Simulation summary

orthorhombic Co6Zn3SiGe2 in Cmmm; MACE-MPA-0 (machine-learned potential); unit-cell volume (Z = 2): 279.5 Å³; volume per atom: 11.65 Å³
MnCoF6 in R-3; r2SCAN+rVV10; unit-cell volume (hexagonal axes, 24 atoms): 266.7 Å³; volume per atom: 11.11 Å³
rhombohedral KHBr2 in R-3m; HISS; unit-cell volume (hexagonal axes, 12 atoms): 441.5 Å³
monoclinic ScGe in P21/m; PET-OMAD-S (machine-learned potential); unit-cell volume (Z = 2): 74.20 Å³
orthorhombic Ca2Pt4Zn5 in Fmmm; DFT (r2SCAN); unit-cell volume (Z = 4): 807.4 Å³
rhombohedral Ac2SH4 in R-3m; SevenNet-0 (machine-learned potential); unit-cell volume (hexagonal axes): 354.5 Å³; number of formula units Z: 3; volume per atom: 16.88 Å³
monoclinic MgBe2S3 in Cc; DFT (r2SCAN); unit-cell volume (24 atoms): 405.0 Å³
tetragonal NaZnP in P4/nmm; DFT (r2SCAN); unit-cell volume: 111.5 Å³; number of formula units Z: 2; volume per atom: 18.58 Å³
monoclinic Pb2HgO2Cl2 in C2/m; PET-MAD-S 1.6 (machine-learned potential); unit-cell volume: 312.5 Å³; number of formula units Z: 2; volume per atom: 22.32 Å³
rhombohedral Mo4C3 in R-3m; hybrid DFT (HSE06); unit-cell volume (hexagonal axes, 21 atoms): 235.3 Å³
GdCuGa3 in I4mm; PET-OMat-S (machine-learned potential); unit-cell volume: 183.9 Å³; number of atoms in the cell: 10; volume per atom: 18.39 Å³
tetragonal MgCaTe2 in P4/mmm; hybrid DFT (HSE06); unit-cell volume: 118.0 Å³; number of formula units Z: 1; volume per atom: 29.49 Å³
Nb2Ir5Al in Pmmm; DFT-PBEsol; unit-cell volume (8 atoms): 118.1 Å³; volume per atom: 14.76 Å³
orthorhombic ordered Sb2Se1.5Te1.5 in Immm; DFT (r2SCAN); unit-cell volume: 589.0 Å³; number of atoms in the cell: 20
hexagonal Zr2GaN in P63/mmc; DFT-PBEsol; unit-cell volume: 126.0 Å³; number of formula units Z: 2
orthorhombic Nb2S3 in Pnma; DFT (r2SCAN); unit-cell volume: 736.4 Å³; number of atoms in the cell: 40